Within HSE06, Ni2W(CN)8 (I4/mcm) is found to have a high-frequency dielectric constant ε∞ of 2.82, a refraction index of 1.68, a birefringence Δn of 0.073, a sub-bandgap reflectance of 0.064 and an αe of 33.6 Å³ per formula unit.

Within r2SCAN, Ti3B4 (Immm) is found to have an EPC constant λ of 0.22, a proportion of the total e-ph coupling strength λ carried by the three lowest-lying branches of 27 %, a superconducting critical temperature Tc of 0.00 K, an anisotropic Tc of 0.00 K, a γ (with electron-phonon mass enhancement) of 6.0 mJ/(K² mol of formula units) and a spin-summed density of states at the Fermi energy of 0.30 per eV per atom.

Ca7V3N9 (P21/m) was studied in r2SCAN, where its ΔHf equals -1.33 eV/atom.

TiCoPtZn (F-43m) was studied in r2SCAN, where its Neel temperature equals 453 K, its molecular-field ordering temperature equals 604 K, its spin-wave bandwidth equals 476 meV and its speed of the fastest magnons equals 83 km s⁻¹.

Sc6Ru5Pd (Immm) was studied in r2SCAN, where its 3d-projected electron count per Sc site in the occupied bands equals 1.8, its occupied Sc 3d band center relative to the Fermi level equals -1.89 eV, its 4d-projected electron count per Ru site in the occupied bands equals 7.6, its occupied Ru 4d band center relative to the Fermi level equals -1.71 eV, its 4d-projected electron count per Pd site in the occupied bands equals 9.3 and its occupied Pd 4d band center relative to the Fermi level equals -3.60 eV.

Ge3SCl4 (Cc) was studied in r²SCAN+rVV10, where its formation energy relative to the convex hull equals 83 meV/atom, its cohesive energy Ec equals 3.28 eV/atom and its crystallographic density Dx equals 3.08 g/cm^3.

Within r²SCAN+rVV10, CsSmTiS4 (P21/m) is found to have a mean Bader basin volume V_Bader of Cs of 38.9 Å³, a mean Bader basin volume V_Bader of Sm of 18.2 Å³, a mean Bader basin volume V_Bader of Ti of 9.8 Å³ and a mean Bader basin volume V_Bader of S of 32.8 Å³.

PuNi3 (Pm-3m) was studied in r2SCAN (remark: doubtful; without LO-TO splitting), where its maximum zone-center phonon frequency (no LO-TO splitting) equals 200 cm-1.

Within r²SCAN with spin–orbit coupling, holes in Ce(AsO4)F (Pnma) is found to have a S at carrier concentration 1e+18 cm⁻³ and T = 300 K of 637 uV/K, a S at carrier concentration 1e+19 cm⁻³ and T = 300 K of 439 uV/K, a S at carrier concentration 1e+20 cm⁻³ and T = 300 K of 246 uV/K and a S at carrier concentration 1e+21 cm⁻³ and T = 300 K of 85 uV/K.

Within r²SCAN+rVV10, a chemically disordered alloy of ZrO0.744S1.256 (P-3m1) (remark: The cell didn't keep the structure that is given, since its atoms lie 0.35 Å (rms) from their sites, so its values are those of a distorted form) is found to have a mixing enthalpy of 27.0 meV/atom, a mixing enthalpy interaction parameter of 0.173 eV per shared site, a crystallographic density Dx of 3.78 g/cm^3 and a deviation from Vegard's law, (V − V_Vegard)/V_Vegard of 9.3 %.

CaMg8Cu4 (I4/mmm) was studied in r2SCAN, where its modulus of rigidity (G) equals 26.0 GPa, its modulus of elasticity equals 67.5 GPa, its Poisson's ratio equals 0.30, its crystallographic density Dx equals 3.33 g/cm^3, its K equals 55.2 GPa and its elastic anisotropy (universal index) equals 1.1.

CaZn2Cl6 (P-31m) was studied in r2SCAN, where its ΔHf equals -1.79 eV/atom.

FeGa3 (P42/mnm) was studied in PBEsol+DMFT, where its maximum PM-phase persistent d-shell moment equals 0.000 μB and its largest instantaneous d-electron local moment equals 1.666 μB.

Within r2SCAN, a (100)-oriented surface of beta′-TaRu (terminated by a half-occupied layer of Ru over Ta) is found to have an isotropic surface stress f (tensile positive) of 4.7 N/m.

Within r2SCAN, a (010)-oriented surface of LiYW2O8 (P2/c) (terminated by 4 O over Y) is found to have a surface energy σ of 0.48 J/m2.

Within r²SCAN+rVV10, RbTl2TaCl8 (P2/m) is found to have an electron effective mass me* at 6° to [101] of 1.3 mₑ, an electron effective mass me* at 7° to [10−1] of 2.3 mₑ and a me* along b of 11 mₑ.